First-principles data

1. tetragonal LaIr₄B₄ [P4₂/n], free holes: HSE06 + spin-orbit coupling S at carrier concentration 1e+18 cm⁻³ and T = 900 K 13 uV/K, S at carrier concentration 1e+19 cm⁻³ and T = 900 K 13 uV/K, S at carrier concentration 1e+20 cm⁻³ and T = 900 K 13 uV/K, S at carrier concentration 1e+21 cm⁻³ and T = 900 K 13 uV/K
2. cubic Ti₃Ag [Pm-3n]: PBEsol+DMFT calculated band gap 0.00 eV